Calculated properties

When n-type conduction in Zr2ON2 (P1, #1) is calculated with r2SCAN with spin–orbit coupling, the Seebeck coefficient (1e+18 cm⁻³ doping, 900 K) is -592 μV K⁻¹, the Seebeck coefficient (1e+19 cm⁻³ doping, 900 K) is -394 μV K⁻¹, the Seebeck coefficient (1e+20 cm⁻³ doping, 900 K) is -205 μV K⁻¹ and the Seebeck coefficient (1e+21 cm⁻³ doping, 900 K) is -50 μV K⁻¹.

When CaLaCuSi3 (Fmmm, #69) is calculated with r²SCAN, the lanthanum 5d occupation number per atom is 2.3, the mean energy of the filled lanthanum 5d states measured from the Fermi level is -2.55 eV, the lanthanum 4f occupation number per atom is 0.2, the mean energy of the filled lanthanum 4f states measured from the Fermi level is -2.07 eV, the copper 3d occupation number per atom is 9.7 and the mean energy of the filled copper 3d states measured from the Fermi level is -3.77 eV.

When P63/mmc Hf2S(0001) on P-3c1 Mg4Nb2O9(0001) is calculated with r2SCAN+rVV10 with HSE06 band edges (remark: this method failed a lab check: a barrier's change between two metals on one substrate), the Φ_Bn is 0.81 eV and the Φ_Bp is 4.43 eV.

When Fr4AgBr3 (Cmmm, #65) is calculated with r2SCAN+rVV10, the m*_DOS (electrons) is 0.93 m_0, the N_C (300 K) is 2.2e+19 cm⁻³, the energy offset of the second conduction band from the first is 0.54 eV, the hole effective mass m_h* is 2.7 m_0, the m_h* (DOS) is 4.4 m_0 and the effective density of states in the valence band at 300 K is 2.3e+20 cm⁻³.

When K2CaCdBi2 (Ibam) is calculated with r2SCAN+rVV10, the hull distance is 2 meV per atom, the energy of cohesion is 2.40 eV per atom, the D_calc is 4.95 g/cm3 and the SOC-corrected formation energy is -0.636 eV per atom.

When KCu2TaS4 (Ama2, #40) is calculated with r²SCAN, the cell volume per atom is 23.7 Å³/atom.

When the Al–O complex (Al_Si–O_i) in Si (silicon) is calculated with r²SCAN, the metastable (+1/0) charge transition level above the VBM is -0.15 eV and the metastable (0/−1) charge transition level above the VBM is 0.12 eV.

When CsAcPtO3 (C2/m, #12) is calculated with r²SCAN, the hole effective mass along [010] is 0.96 m_0 and the hole eff. mass (c direction) is 11 m_0.